| Crystal | Symmetry | Method | Result |
|---|---|---|---|
| Rb₃Mn₂O₈ | No. 166 | HSE06 hybrid DFT | largest absolute integrated magnetization in any Mn atomic sphere 0.50 μB |
| TaSi₂P₄ | No. 160 | r2SCAN+D4 | density ρ 4.45 g/cm³; N(EF) 0.304 per eV per atom |